{"formula": "cubic Al₄YLa", "sg": "F4̄3m", "xc": "r2SCAN, quasi-harmonic to first order, at constant pressure, with the electrons' part, if any", "r2SCAN-calculated heat capacity Cp at 300 K [J/(mol K)]": 143.4}
{"formula": "rhombohedral VMg₂P₃N₈", "sg": "R3", "xc": "r2SCAN, quasi-harmonic to first order, at constant pressure, with the electrons' part, if any", "r2SCAN-calculated heat capacity Cp at 300 K [J/(mol K)]": 210}
{"formula": "chalcopyrite MgSiAs₂", "xc": "r2SCAN, quasi-harmonic to first order, at constant pressure, with the electrons' part, if any", "r2SCAN-calculated heat capacity Cp at 300 K [J/(mol K)]": 88.8}
{"formula": "half-Heusler TiFeTe", "xc": "r2SCAN, quasi-harmonic to first order, at constant pressure, with the electrons' part, if any", "r2SCAN-calculated heat capacity Cp at 300 K [J/(mol K)]": 68.7}
{"formula": "rhombohedral BiSb", "sg": "R3m", "xc": "r2SCAN+rVV10, quasi-harmonic to first order, at constant pressure, with the electrons' part, if any", "r2SCAN-calculated heat capacity Cp at 300 K [J/(mol K)]": 49.6}
{"formula": "Ca2RuO4", "sg": "P21/c", "xc": "r2SCAN, quasi-harmonic to first order, at constant pressure, with the electrons' part, if any", "r2SCAN-calculated heat capacity Cp at 300 K [J/(mol K)]": 143.5}
{"formula": "hexagonal AlInO₃", "sg": "P6₃/mmc", "xc": "r2SCAN+rVV10, quasi-harmonic to first order, at constant pressure, with the electrons' part, if any", "r2SCAN-calculated heat capacity Cp at 300 K [J/(mol K)]": 90.5}
{"formula": "tetragonal Cu₂ThSi₂", "sg": "I4/mmm", "xc": "r2SCAN, quasi-harmonic to first order, at constant pressure, with the electrons' part, if any", "r2SCAN-calculated heat capacity Cp at 300 K [J/(mol K)]": 117.0}
{"formula": "cubic Ga₇Fe₁₆Sc₆Si", "sg": "Fm3̄m", "xc": "r2SCAN, quasi-harmonic to first order, at constant pressure, with the electrons' part, if any", "r2SCAN-calculated heat capacity Cp at 300 K [J/(mol K)]": 720}
{"formula": "tetragonal Be₆SiO₈", "sg": "P4̄2m", "xc": "r2SCAN, quasi-harmonic to first order, at constant pressure, with the electrons' part, if any", "r2SCAN-calculated heat capacity Cp at 300 K [J/(mol K)]": 200}
{"formula": "cubic BaF₂", "xc": "r2SCAN, quasi-harmonic to first order, at constant pressure, with the electrons' part, if any", "r2SCAN-calculated heat capacity Cp at 300 K [J/(mol K)]": 71.7, "observed": "heat capacity = 71.1 J/(mol K) (300.7 K)"}
{"formula": "hexagonal Ir₆DyB₄", "sg": "P6/mmm", "xc": "r2SCAN, quasi-harmonic to first order, at constant pressure, with the electrons' part, if any", "r2SCAN-calculated heat capacity Cp at 300 K [J/(mol K)]": 230}